{"formula": "CeThIr2P2", "sg": "P-3m1", "xc": "r2SCAN", "Th-site Vzz [×10²¹ V/m²]": -17.2, "magnitude of the Th quadrupole coupling constant [MHz]": 1297, "position of the highest-frequency peak in the thorium NQR spectrum [MHz]": 389, "P-site Vzz [×10²¹ V/m²]": -2.40}
{"formula": "Nb₄MnSi", "sg": "P4/mcc, #124", "xc": "r2SCAN", "max. atomic-sphere spin moment ms [μB]": 2.41}
{"formula": "LuAlO₃", "sg": "Imma, #74", "xc": "r2SCAN", "electron effective mass [m_e]": 0.71}
{"formula": "MoTi₂NbN₄", "sg": "R3m, #160", "xc": "TPSS", "average DOS within approximately ±0.2 eV of the Fermi level [states/eV per atom]": 0.470}
{"formula": "Rb₂CaI₂Br₂", "sg": "I4/mmm, #139", "xc": "r²SCAN+rVV10 shifted to the HSE06 gap", "static index of refraction (electronic only)": 1.75, "high-frequency relative permittivity": 3.06, "refractive index at 589 nm": 1.79, "birefringence Δn at long wavelengths": 0.023, "birefringence value (Δn) at λ = 589 nm": 0.027, "V-number": 28}
{"formula": "Pd₇BiSb₂", "sg": "I4/mmm, #139", "xc": "r2SCAN", "N_4d(EF) of Pd in states/(eV·Pd atom)": 0.42, "N_6s(EF) of Bi in states/(eV·Bi atom)": 0.081, "N_6p(EF) of Bi in states/(eV·Bi atom)": 0.74, "N_5s(EF) of Sb in states/(eV·Sb atom)": 0.065, "N_5p(EF) of Sb in states/(eV·Sb atom)": 0.61}
{"formula": "K4SiGeSb4", "sg": "I222", "xc": "PBEsol", "E_f [eV per atom]": -0.29}
{"formula": "Zr deposited on Si(001)", "xc": "r2SCAN", "interfacial energy σ [J/m2]": -3.03}
{"formula": "Ba₂N₂S", "sg": "C2/c, #15", "xc": "r²SCAN+rVV10", "E_hull [meV/atom]": 32, "cohesive energy [eV per atom]": 4.83, "density [g cm⁻³]": 4.60}
{"formula": "Y₂NiRh₃Ga₄", "sg": "P4̄m2, #115", "xc": "r2SCAN", "average atomic basin volume of yttrium from Bader analysis [Å³]": 15.5, "average atomic basin volume of nickel from Bader analysis [Å³]": 15.3, "average atomic basin volume of rhodium from Bader analysis [Å³]": 22.1, "average atomic basin volume of gallium from Bader analysis [Å³]": 15.1}
{"formula": "EuAu", "sg": "Pnma, #62", "xc": "r2SCAN", "B0 [GPa]": 52}
{"formula": "amorphous 39.5Al₂O₃–45TiO₂–15.5La₂O₃ (mol%)", "xc": "r²SCAN with HSE06's shift", "remark": "a learned potential made the glass", "calculated band gap energy by the Tauc method [eV]": 4.578, "refractive index at 633 nm": 1.955}
{"formula": "CaCoZn3", "sg": "Cmcm", "xc": "r2SCAN", "ρλ along the worst axis [×10⁻¹⁶ Ω m²]": 28.8}
{"formula": "BiIn₂GaS₆", "sg": "P2₁/m, #11", "case": "Ho_Bi defect, growth conditions giving the lowest defect formation energy", "xc": "r²SCAN+rVV10 with HSE06 band edges", "remark": "further charges may be stable", "formation energy with the Fermi level at midgap [eV]": 0.37}
{"formula": "TaIrNiAl", "sg": "R3m, #160", "xc": "AM05", "remark": "doubtful: it includes the strain energy of another functional's geometry", "E_f [eV per atom]": -0.57}
{"formula": "rock-salt YSe(001) slab", "sg": "Fm3̄m, #225", "case": "film thickness 14.2 Å", "xc": "r²SCAN+rVV10", "remark": "doubtful: it includes the strain energy of another functional's geometry", "surface energy [J/m2]": 0.63}
{"formula": "Mg4Ge2SnSiN8", "sg": "C2", "xc": "LDA", "directional harmonic mean hole mass ⟨1/mh*⟩⁻¹ [m_e]": 0.676}
{"formula": "In₅Bi", "sg": "R32, #155", "xc": "r2SCAN", "electronic density of states N(EF) with SO coupling [per eV per atom]": 0.48}
{"formula": "Fm-3m ZrO2(110) on Pbca HfO2(011)", "xc": "r²SCAN+rVV10 with HSE06 band edges", "Ev(ZrO₂) - Ev(HfO₂) [eV]": 0.697, "Ec(ZrO₂) - Ec(HfO₂) [eV]": -0.317}
{"formula": "RbAg₂ReBr₈", "sg": "P1̄, #2", "xc": "HSE06", "calculated direct gap Eg^dir [eV]": 0.40}
{"formula": "Im-3 CoSb3(110) on C2/m Ga4GeO8(001)", "xc": "r²SCAN+rVV10 with HSE06 band edges", "Ev(CoSb₃) - Ev(Ga₄GeO₈) [eV]": 3.72, "Ec(CoSb₃) - Ec(Ga₄GeO₈) [eV]": 0.264}
{"formula": "alpha-Mg₃Bi₂", "xc": "r²SCAN+rVV10", "remark": "without LO-TO splitting", "highest optical phonon frequency at Γ [cm⁻¹]": 242}
{"formula": "CaMgCoF₆", "sg": "P3̄1c, #163", "case": "temperature: 300 K", "xc": "r²SCAN+U", "phononic part of the thermal conductivity for heat flow along the crystallographic a axis [W/mK]": 6.8, "b-direction phonon thermal conductivity kph [W/mK]": 6.8, "lattice thermal conductivity κl in the c direction [W/mK]": 4.8}
{"formula": "HfPd₉Bi₂", "sg": "P4/mmm, #123", "xc": "r2SCAN", "rigidity modulus [GPa]": 41.7, "modulus of elasticity [GPa]": 114, "lateral contraction ratio ν": 0.37, "density [g cm⁻³]": 12.8, "bulk modulus B [GPa]": 150, "universal elastic anisotropy index": 0.28}
{"formula": "Zn₂Sn₂Sb₃P", "sg": "C2, #5", "xc": "HSE06 + SOC", "S_undoped(300 K) with DOS scattering [μV K⁻¹]": -212, "S_undoped(600 K) with DOS scattering [μV K⁻¹]": -157, "S_undoped(900 K) with DOS scattering [μV K⁻¹]": -122}
{"formula": "Ca₂DyUO₆", "sg": "R3, #146", "xc": "r²SCAN+U", "ΔE to next VB (same spin) [eV]": 1.36, "energy separation between the spin-up and spin-down valence-band maxima [eV]": 1.27}
{"formula": "Dy₃Mn₂Co₇", "sg": "R3̄m, #166", "xc": "r2SCAN", "remark": "4f moments left out", "highest magnetic moment on any atom [μB]": 3.37, "saturation magnetization [T]": 1.00, "magnitude of the spin polarization at the Fermi level [%]": 56, "energy advantage of parallel spin alignment over the best alternative arrangement [meV per magnetic atom]": 61}
{"formula": "P4̄m2 AlInP₂(100) [zincblende (110)] covered by P3₂21 SiO₂(011̄1)", "xc": "r²SCAN+rVV10", "minimum atom–atom distance between film and substrate [Å]": 1.68}
{"formula": "Sb₂S₂Se", "sg": "Immm, #71", "xc": "r2SCAN", "589 nm reflectivity [%]": 56.86, "refractive index at 589 nm": 4.804, "k at 589 nm": 3.295, "refractive index at 193 nm": 1.015, "k at 193 nm": 1.411}
{"formula": "Sc₃GeO", "sg": "Pm3̄m, #221", "xc": "HISS", "average DOS within approximately ±0.2 eV of the Fermi level [states/eV per atom]": 0.802}
{"formula": "SrBi2O4", "sg": "C2/m", "case": "S substituting for O (site 2 of 4), 1 in 16", "xc": "r²SCAN+rVV10", "unit-cell edge length a [Å]": 20.55, "lattice parameter b [Å]": 4.307, "lattice parameter c [Å]": 6.292, "d_avg (doped site to nearest atom) [Å]": 2.466, "ΔV_atom/V_atom [%]": 8.733}
{"formula": "Sr3Pd2O6", "sg": "C2/c", "xc": "r2SCAN", "mean polar LO phonon energy [meV]": 46}